According to DFT-r2SCAN, the lithium molybdenum oxide Li47MoO24 (space group Pm) has a unit cell volume (Z = 1) of 571.7 Å³.
According to DFT-PBE, the Ta-Cu compound TaCu (space group P4/nmm) has a unit cell volume (Z = 2) of 61.76 Å³ and a volume per atom of 15.44 Å³.
At the DFT-r2SCAN level, TaRu (space group P4/mmm) shows a unit cell volume (Z = 1) of 31.56 Å³ and a volume per atom of 15.78 Å³.
According to SCAN, anatase HfO2 (space group I41/amd) has a unit cell volume of 164.1 Å³ and a number of formula units Z of 4.
At the DFT-HSE06 level, In2AlGaN2Sb2 (space group Pm) shows a unit cell volume of 177.3 Å³, a number of atoms in the cell of 8 and a volume per atom of 22.16 Å³.
According to DFT-r2SCAN, the Co-In-Sn compound CoInSn (space group P4/mbm) has a unit cell volume of 221.4 Å³ and a number of atoms in the cell of 12.
At the HSE06+D3 level, Rh (space group Fm-3m) shows a unit cell volume of 52.12 Å³ and a number of atoms in the cell of 4.
According to DFT-r2SCAN, SrLaAlGeO6 (space group P4/nmm) has a unit cell volume of 219.8 Å³ and a number of atoms in the cell of 20.
At the r²SCAN+U level, Cs3Mn2Cl2F5 (space group I4/mmm) shows a unit cell volume (24 atoms) of 515.0 Å³ and a volume per atom of 21.46 Å³.
According to r²SCANh, L21 Pd2TiIn has a unit cell volume (16 atoms) of 261.3 Å³ and a volume per atom of 16.33 Å³.
At the PET-OMAD-S (machine-learned potential) level, tetragonal TlInTe2 (space group I4/mcm) shows a unit cell volume of 504.5 Å³ and a number of atoms in the cell of 16.
At the DFT-r2SCAN level, the palladium antimonide Pd3Sb (space group Pmma) shows a unit cell volume (16 atoms) of 259.7 Å³ and a volume per atom of 16.23 Å³.
According to r²SCAN+D4, Ge2SbTe2 (space group Cm) has a unit cell volume (20 atoms) of 572.8 Å³.
At the DFT-r2SCAN level, Li4Ag (space group I4/m) shows a unit cell volume (Z = 2) of 169.2 Å³.
According to r²SCAN0, the ytterbium boride YbB6 (space group Pm-3m) has a unit cell volume of 70.21 Å³ and a number of atoms in the cell of 7.
At the DFT-r2SCAN level, the palladium indium tin oxide PdIn2SnO6 (space group R3) shows a unit cell volume (hexagonal axes, 30 atoms) of 378.1 Å³.